MoN (Pm-3m)
functional: SCAN
cell volume (Z = 3): 68.38 Å³